Calculated properties

formula  symmetry  system  method  WF [eV]
Ca3Mg2Al7  C2/m  (100) surface, 4.6 Å film  r²SCAN  3.43